Computed values

At the DFT-r2SCAN level, Mn2Pt5Co in P3m1 shows a unit cell volume (8 atoms) of 118.1 Å³.
At the DFT (LDA) level, Hf2N6Nb3Ti in P3m1, trigonal shows a unit-cell volume of 124.9 Å³ and a number of formula units Z of 1.
According to DFT-r2SCAN, AgCa2 in I4/mcm, tetragonal has a unit cell volume (12 atoms) of 373.0 Å³ and a volume per atom of 31.08 Å³.
At the DFT-PBE level, CaS8Ti4 in R-3m, rhombohedral shows a unit cell volume (hexagonal axes, Z = 3) of 831.0 Å³.
At the DFT (LDA) level, Ni3PtSi4 in R3, rhombohedral shows a conventional cell volume (hexagonal axes) of 283.9 Å³ and a number of formula units Z of 3.
According to HISS, Al4HfPt5 in P4/mmm, tetragonal has a unit cell volume (10 atoms) of 150.0 Å³.
At the MACE-MPA-0 (machine-learned potential) level, Ni2SSe in R-3m, rhombohedral shows a volume of the conventional unit cell (hexagonal axes) of 171.0 Å³ and a number of formula units Z of 3.
According to SevenNet-0+D3(BJ) (machine-learned potential), BaO8P2Sn in C2/m, monoclinic has a volume of the unit cell of 343.7 Å³ and a number of atoms in the cell of 24.
At the r2SCAN+U+rVV10 level, AgBr8Cs3Mn2 in P-3m1, trigonal shows a cell volume V of 504.4 Å³, a number of atoms in the cell of 14 and a volume per atom of 36.03 Å³.
At the r2SCAN+D4 level, MgO2Zn in R-3m, rhombohedral shows a conventional cell volume (hexagonal axes) of 113.1 Å³, a number of formula units Z of 3 and a volume per atom of 9.426 Å³.
At the DFT-HSE06 level, Si7Ge9 in P3m1 shows a conventional cell volume of 345.2 Å³ and a number of atoms in the cell of 16.
According to PBE+D3(BJ), In2SSe in P63mc, hexagonal has a unit cell volume of 223.4 Å³ and a number of formula units Z of 2.
According to PBE+D3(BJ), MoNbS4 in Pmmn, orthorhombic has a conventional cell volume of 214.9 Å³, a number of formula units Z of 2 and a volume per atom of 17.91 Å³.
According to DFT-PBEsol, ordered Ge0.5Si0.5C in P-4m2, tetragonal has a unit-cell volume (4 atoms) of 44.37 Å³.
At the revPBE level, rock-salt NZr shows a unit cell volume of 98.47 Å³ and a number of atoms in the cell of 8.
According to PET-OMat-S (machine-learned potential), MgNbTi2 in P4/mmm, tetragonal has a unit cell volume of 75.13 Å³, a number of formula units Z of 1 and a volume per atom of 18.78 Å³.
At the DFT-PBEsol level, TiNbAl4 in Amm2 shows a conventional cell volume of 188.5 Å³ and a number of atoms in the cell of 12.
According to DFT-PBEsol, chalcopyrite AlCuTe2 has a volume of the unit cell (Z = 4) of 433.0 Å³ and a volume per atom of 27.06 Å³.
According to MACE-MPA-0 (machine-learned potential), Br4I2Li2Te in I4/m, tetragonal has a conventional cell volume (Z = 2) of 688.6 Å³.
According to DFT-PBEsol, CsLiTaNbO6 in R3m has a unit cell volume (hexagonal axes) of 402.0 Å³ and a number of atoms in the cell of 30.
According to DFT-r2SCAN, S2ZnZr6 in Pnnm, orthorhombic has a volume of the unit cell (Z = 4) of 701.6 Å³.
At the DFT (LDA) level, Ga2Mg2Se3Te2 in P-3m1, trigonal shows a volume of the conventional unit cell (Z = 1) of 225.1 Å³.
According to PET-MAD-S 1.6 (machine-learned potential), hexagonal-diamond Ge in P63/mmc, hexagonal has a volume of the conventional unit cell of 92.12 Å³ and a number of atoms in the cell of 4.
According to r2SCAN+rVV10, AlRbS2 in Fddd, orthorhombic has a cell volume V of 1765 Å³ and a number of formula units Z of 16.